Crystal & System & Method & Median free path (heat carriers) [nm] & Median speed (heat carriers) [km/s] & Median lifetime (heat carriers) [ps] \\
\hline
orthorhombic Cu₂CdGeSe₄ & at 300 K & DFT (r2SCAN) & 150 & 1.9 & 61 \\